{"compound": "LaYPSe", "space_group": "R3m", "method": "r²SCAN+rVV10", "volume [Å³ per atom]": 25.4}
{"compound": "Ca2Co2RhIr2B4", "space_group": "Fmmm", "method": "DFT-r2SCAN", "interband ε2 (0.5 eV)": 32, "interband ε2 (0.75 eV)": 30, "interband ε2 (1 eV)": 30, "interband ε2 (1.25 eV)": 29, "interband ε2 (1.5 eV)": 23, "interband ε2 (2 eV)": 17}